When Rb2K5Au3O2 (I4/mmm) is calculated with r2SCAN, the main component V_zz of the EFG tensor at Rb is -8.25 ×10²¹ V/m², the (V_xx − V_yy)/V_zz at the Rb site is 0.00, the unsigned quadrupole coupling constant (QCC) of Rb is 26.6 MHz, the Rb NQR frequency ν_NQR (highest line) is 13.3 MHz, the main component V_zz of the EFG tensor at O is 0.39 ×10²¹ V/m² and the (V_xx − V_yy)/V_zz at the O site is 0.00. We ran r2SCAN on Ag5PTe2S4 (Amm2) and found that its main component V_zz of the EFG tensor at P is 0.56 ×10²¹ V/m², its (V_xx − V_yy)/V_zz at the P site is 0.66 and its main component V_zz of the EFG tensor at Te is 51.4 ×10²¹ V/m². We ran r2SCAN on Sc8P3Te3S (R-3m) and found that its main component V_zz of the EFG tensor at P is -0.51 ×10²¹ V/m², its (V_xx − V_yy)/V_zz at the P site is 0.51, its main component V_zz of the EFG tensor at Te is -4.74 ×10²¹ V/m², its (V_xx − V_yy)/V_zz at the Te site is 0.91, its main component V_zz of the EFG tensor at S is -0.66 ×10²¹ V/m² and its (V_xx − V_yy)/V_zz at the S site is 0.00. When CaBe2N2 (I4/mcm) is calculated with r2SCAN, the main component V_zz of the EFG tensor at Ca is -0.72 ×10²¹ V/m², the (V_xx − V_yy)/V_zz at the Ca site is 0.00, the unsigned quadrupole coupling constant (QCC) of Ca is 0.713 MHz, the Ca NQR frequency ν_NQR (highest line) is 0.153 MHz, the main component V_zz of the EFG tensor at Be is 1.22 ×10²¹ V/m² and the (V_xx − V_yy)/V_zz at the Be site is 0.14. We ran r2SCAN on Y2O2Se (P6_3/mmc) and found that its main component V_zz of the EFG tensor at Se is 6.29 ×10²¹ V/m² and its (V_xx − V_yy)/V_zz at the Se site is 0.00. When LaYCo4B4 (P4/mmm) is calculated with r2SCAN, the main component V_zz of the EFG tensor at La is -24.6 ×10²¹ V/m², the (V_xx − V_yy)/V_zz at the La site is 0.00, the unsigned quadrupole coupling constant (QCC) of La is 122 MHz, the La NQR frequency ν_NQR (highest line) is 26.2 MHz, the main component V_zz of the EFG tensor at Y is -9.85 ×10²¹ V/m² and the (V_xx − V_yy)/V_zz at the Y site is 0.00. When Cd2AlTaO6 (P2_1/c) is calculated with r2SCAN, the main component V_zz of the EFG tensor at Ta is 4.22 ×10²¹ V/m², the (V_xx − V_yy)/V_zz at the Ta site is 0.18, the unsigned quadrupole coupling constant (QCC) of Ta is 324 MHz and the Ta NQR frequency ν_NQR (highest line) is 69.1 MHz. We ran r2SCAN on HoPdGa (Pnma) and found that its main component V_zz of the EFG tensor at Pd is 11.4 ×10²¹ V/m², its (V_xx − V_yy)/V_zz at the Pd site is 0.28, its unsigned quadrupole coupling constant (QCC) of Pd is 183 MHz, its Pd NQR frequency ν_NQR (highest line) is 54.0 MHz, its main component V_zz of the EFG tensor at Ga is 7.39 ×10²¹ V/m² and its (V_xx − V_yy)/V_zz at the Ga site is 0.14. We ran r2SCAN on Ti3Nb2Mn (P2_1/m) and found that its main component V_zz of the EFG tensor at Mn is -0.80 ×10²¹ V/m², its (V_xx − V_yy)/V_zz at the Mn site is 0.88, its unsigned quadrupole coupling constant (QCC) of Mn is 6.39 MHz and its Mn NQR frequency ν_NQR (highest line) is 1.72 MHz. When LaOBr (P4/nmm) is calculated with r2SCAN, the main component V_zz of the EFG tensor at La is 10.6 ×10²¹ V/m², the (V_xx − V_yy)/V_zz at the La site is 0.00, the unsigned quadrupole coupling constant (QCC) of La is 52.7 MHz, the La NQR frequency ν_NQR (highest line) is 11.3 MHz, the main component V_zz of the EFG tensor at O is 0.173 ×10²¹ V/m² and the (V_xx − V_yy)/V_zz at the O site is 0.00. We ran r2SCAN on PrRuSi (P4/nmm) and found that its main component V_zz of the EFG tensor at Ru is 5.23 ×10²¹ V/m², its (V_xx − V_yy)/V_zz at the Ru site is 0.00, its unsigned quadrupole coupling constant (QCC) of Ru is 58.2 MHz, its Ru NQR frequency ν_NQR (highest line) is 17.5 MHz, its main component V_zz of the EFG tensor at Si is 0.46 ×10²¹ V/m² and its (V_xx − V_yy)/V_zz at the Si site is 0.00. When LaRhS (P-6m2) is calculated with r2SCAN, the main component V_zz of the EFG tensor at La is 0.75 ×10²¹ V/m², the (V_xx − V_yy)/V_zz at the La site is 0.00, the unsigned quadrupole coupling constant (QCC) of La is 3.74 MHz, the La NQR frequency ν_NQR (highest line) is 0.802 MHz, the main component V_zz of the EFG tensor at Rh is 20.0 ×10²¹ V/m² and the (V_xx − V_yy)/V_zz at the Rh site is 0.00. We ran r2SCAN on PrNi9Si2 (I4_1/amd) and found that its main component V_zz of the EFG tensor at Si is 2.64 ×10²¹ V/m² and its (V_xx − V_yy)/V_zz at the Si site is 0.06. We ran r2SCAN on LiSc(CN2)2 (Pbcn) and found that its main component V_zz of the EFG tensor at Li is 0.018 ×10²¹ V/m², its (V_xx − V_yy)/V_zz at the Li site is 0.01, its unsigned quadrupole coupling constant (QCC) of Li is 0.018 MHz, its Li NQR frequency ν_NQR (highest line) is 0.009 MHz, its main component V_zz of the EFG tensor at Sc is 1.37 ×10²¹ V/m² and its (V_xx − V_yy)/V_zz at the Sc site is 0.28. We ran r2SCAN on MgCuSi2P4 (I-4) and found that its main component V_zz of the EFG tensor at Mg is 0.86 ×10²¹ V/m², its (V_xx − V_yy)/V_zz at the Mg site is 0.00, its unsigned quadrupole coupling constant (QCC) of Mg is 4.13 MHz, its Mg NQR frequency ν_NQR (highest line) is 1.24 MHz, its main component V_zz of the EFG tensor at Cu is -0.58 ×10²¹ V/m² and its (V_xx − V_yy)/V_zz at the Cu site is 0.00. When Au2GaAl (P2_1/c) is calculated with r2SCAN, the main component V_zz of the EFG tensor at Ga is -2.75 ×10²¹ V/m², the (V_xx − V_yy)/V_zz at the Ga site is 0.99, the unsigned quadrupole coupling constant (QCC) of Ga is 11.4 MHz, the Ga NQR frequency ν_NQR (highest line) is 6.53 MHz, the main component V_zz of the EFG tensor at Al is 1.88 ×10²¹ V/m² and the (V_xx − V_yy)/V_zz at the Al site is 0.31. We ran r2SCAN on Sr2Sn3O8 (C2/m) and found that its main component V_zz of the EFG tensor at Sr is -6.21 ×10²¹ V/m², its (V_xx − V_yy)/V_zz at the Sr site is 0.37, its unsigned quadrupole coupling constant (QCC) of Sr is 45.8 MHz and its Sr NQR frequency ν_NQR (highest line) is 7.55 MHz. We ran r2SCAN on SrYb(CN2)Cl2 (Cm) and found that its main component V_zz of the EFG tensor at C is -4.16 ×10²¹ V/m² and its (V_xx − V_yy)/V_zz at the C site is 0.04. When Hf2ZrNiPd3As4 (Pm) is calculated with r2SCAN, the main component V_zz of the EFG tensor at Zr is -1.90 ×10²¹ V/m², the (V_xx − V_yy)/V_zz at the Zr site is 0.40, the unsigned quadrupole coupling constant (QCC) of Zr is 8.09 MHz, the Zr NQR frequency ν_NQR (highest line) is 2.36 MHz, the main component V_zz of the EFG tensor at Ni is 1.34 ×10²¹ V/m² and the (V_xx − V_yy)/V_zz at the Ni site is 0.12. We ran r2SCAN on LaAg6Si2 (P4/mmm) and found that its main component V_zz of the EFG tensor at La is 4.18 ×10²¹ V/m², its (V_xx − V_yy)/V_zz at the La site is 0.00, its unsigned quadrupole coupling constant (QCC) of La is 20.8 MHz, its La NQR frequency ν_NQR (highest line) is 4.46 MHz, its main component V_zz of the EFG tensor at Si is 2.13 ×10²¹ V/m² and its (V_xx − V_yy)/V_zz at the Si site is 0.00. We ran r2SCAN on LaNi9Ge2 (I4_1/amd) and found that its main component V_zz of the EFG tensor at La is 4.42 ×10²¹ V/m², its (V_xx − V_yy)/V_zz at the La site is 0.00, its unsigned quadrupole coupling constant (QCC) of La is 22.0 MHz, its La NQR frequency ν_NQR (highest line) is 4.71 MHz, its main component V_zz of the EFG tensor at Ge is 6.49 ×10²¹ V/m² and its (V_xx − V_yy)/V_zz at the Ge site is 0.22. When Ba3VS5 (Pnma) is calculated with r2SCAN+rVV10, the main component V_zz of the EFG tensor at V is 7.33 ×10²¹ V/m², the (V_xx − V_yy)/V_zz at the V site is 0.28, the unsigned quadrupole coupling constant (QCC) of V is 9.21 MHz and the V NQR frequency ν_NQR (highest line) is 1.96 MHz. We ran r2SCAN on Hf2Pt2In (P4/mbm) and found that its main component V_zz of the EFG tensor at In is 7.46 ×10²¹ V/m² and its (V_xx − V_yy)/V_zz at the In site is 0.00. When AuGeTeO6 (C2/c) is calculated with r2SCAN, the main component V_zz of the EFG tensor at Ge is -7.46 ×10²¹ V/m², the (V_xx − V_yy)/V_zz at the Ge site is 0.41, the unsigned quadrupole coupling constant (QCC) of Ge is 35.4 MHz, the Ge NQR frequency ν_NQR (highest line) is 5.81 MHz, the main component V_zz of the EFG tensor at Te is 9.89 ×10²¹ V/m² and the (V_xx − V_yy)/V_zz at the Te site is 0.13. We ran r2SCAN+rVV10 on RbScSnCl6 (P312) and found that its main component V_zz of the EFG tensor at Rb is -0.62 ×10²¹ V/m², its (V_xx − V_yy)/V_zz at the Rb site is 0.00, its unsigned quadrupole coupling constant (QCC) of Rb is 2.01 MHz, its Rb NQR frequency ν_NQR (highest line) is 1.01 MHz, its main component V_zz of the EFG tensor at Sc is -0.158 ×10²¹ V/m² and its (V_xx − V_yy)/V_zz at the Sc site is 0.00. We ran r2SCAN on Pt2SnSi (Pmmn) and found that its main component V_zz of the EFG tensor at Sn is 6.18 ×10²¹ V/m², its (V_xx − V_yy)/V_zz at the Sn site is 0.75 and its main component V_zz of the EFG tensor at Si is -0.66 ×10²¹ V/m². We ran r2SCAN+rVV10 on C6H15BaO13P3 (P-1) and found that its main component V_zz of the EFG tensor at Ba is 4.98 ×10²¹ V/m², its (V_xx − V_yy)/V_zz at the Ba site is 0.99, its unsigned quadrupole coupling constant (QCC) of Ba is 28.4 MHz and its Ba NQR frequency ν_NQR (highest line) is 16.3 MHz. We ran r2SCAN on Zr6RuIr (I4/mmm) and found that its main component V_zz of the EFG tensor at Ru is -2.85 ×10²¹ V/m², its (V_xx − V_yy)/V_zz at the Ru site is 0.00, its unsigned quadrupole coupling constant (QCC) of Ru is 31.7 MHz and its Ru NQR frequency ν_NQR (highest line) is 9.52 MHz. When CsSmMo2O8 (P-3m1) is calculated with r2SCAN, the main component V_zz of the EFG tensor at Cs is -4.70 ×10²¹ V/m², the (V_xx − V_yy)/V_zz at the Cs site is 0.00, the unsigned quadrupole coupling constant (QCC) of Cs is 0.390 MHz, the Cs NQR frequency ν_NQR (highest line) is 0.083 MHz, the main component V_zz of the EFG tensor at Mo is 1.30 ×10²¹ V/m² and the (V_xx − V_yy)/V_zz at the Mo site is 0.00. When NiPd2Sn4 (C2/m) is calculated with r2SCAN, the main component V_zz of the EFG tensor at Ni is -2.72 ×10²¹ V/m², the (V_xx − V_yy)/V_zz at the Ni site is 0.53, the unsigned quadrupole coupling constant (QCC) of Ni is 10.7 MHz, the Ni NQR frequency ν_NQR (highest line) is 5.57 MHz, the main component V_zz of the EFG tensor at Pd is -5.67 ×10²¹ V/m² and the (V_xx − V_yy)/V_zz at the Pd site is 0.53. When Ag6SbO6 (P-31c) is calculated with r2SCAN, the main component V_zz of the EFG tensor at Sb is -0.93 ×10²¹ V/m², the (V_xx − V_yy)/V_zz at the Sb site is 0.00, the unsigned quadrupole coupling constant (QCC) of Sb is 12.2 MHz, the Sb NQR frequency ν_NQR (highest line) is 3.65 MHz, the main component V_zz of the EFG tensor at O is 6.38 ×10²¹ V/m² and the (V_xx − V_yy)/V_zz at the O site is 0.54. When RbNaOsO4 (I-4) is calculated with r2SCAN, the main component V_zz of the EFG tensor at Rb is 0.21 ×10²¹ V/m², the (V_xx − V_yy)/V_zz at the Rb site is 0.00, the unsigned quadrupole coupling constant (QCC) of Rb is 0.674 MHz, the Rb NQR frequency ν_NQR (highest line) is 0.337 MHz, the main component V_zz of the EFG tensor at Na is 0.157 ×10²¹ V/m² and the (V_xx − V_yy)/V_zz at the Na site is 0.00.